DFT results

| compound | space group | case | method | result |
|---|---|---|---|---|
| Ti4IrAg intermetallic | P4/mmm, #123 | - | r²SCAN | bare plasma frequency ωpl 3.31 eV; rms band velocity at the Fermi level 3.62 ×10⁵ m/s; resistivity–mean free path product (ρλ) 17.1 ×10⁻¹⁶ Ω m²; plasma frequency along the direction where it is lowest 2.55 eV; highest plasma frequency ωp in any direction 3.63 eV; electrical resistivity times electron mean free path (ρ·λ) for transport along the best axis 14.4 ×10⁻¹⁶ Ω m² |
| Y6P2SeS3 | C2/m, #12 | - | r²SCAN | avg. Bader vol. (Y) 15.3 Å3; avg. Bader vol. (P) 30.0 Å3; avg. Bader vol. (Se) 30.6 Å3; avg. Bader vol. (S) 28.0 Å3 |
| Cr4Pd intermetallic | I4/m, #87 | (121) slab | r2SCAN+rVV10 | work function φ 4.61 eV |
| copper selenide (Cu2Se3) | P-3m1, #164 | - | r2SCAN+rVV10 | formation energy per atom -0.12 eV per atom |
| Tl3Zn2CrF9 | C2/m | - | r2SCAN+U | valence band effective density of states Nv at 300 K 1.9e+20 cm^-3; energy separation to the next valence band of the same spin 1.08 eV; absolute energy difference between the majority- and minority-spin VBMs 2.61 eV |
| tin telluride (Sn4Te5) | P-3m1, #164 | (01-11) slab, top layer Te, then Sn, Sn, Te, Te and Te | r2SCAN+rVV10 | direction-averaged surface stress (tensile positive) 0.0 N/m |
| Y3Zn4Ga2 | C2/m | - | r²SCAN | occupation n_4p per Ga atom 3.0; centre of gravity of the occupied Ga 4p states with respect to the Fermi energy -2.17 eV |
| CeCu3Mn4O12 | Im-3 | - | r2SCAN+U | minimum Mn–O interatomic distance 1.94 Å; minimum Cu–O interatomic distance 1.96 Å; minimum Ce–O interatomic distance 2.53 Å |